DFT results

With PBEsol+DMFT, we obtain for TiVSn₂S₈ [P3̄m1, trigonal] an electronic heat capacity coefficient γ of 36.56 mJ/(mol K²).
With r²SCAN, we obtain for Ca₃Fe₂N₄ [Imm2, orthorhombic] a vibrational entropy (50 K) of 13.5 J/(mol K), a vibrational entropy (100 K) of 52.2 J/(mol K), a vibrational entropy (200 K) of 133.2 J/(mol K), a vibrational entropy (298 K) of 198.0 J/(mol K), a vibrational entropy (600 K) of 334.8 J/(mol K) and a vibrational entropy (1000 K) of 444.6 J/(mol K).